Computed values

compound, space group, theory, shear modulus [GPa], Young's modulus [GPa], Poisson ratio, density [g/cm³], hydrostatic bulk modulus [GPa], universal anisotropy index
Ti8CoPd3, P4/mmm, r2SCAN meta-GGA, 65.4, 171, 0.31, 6.77, 149, 0.87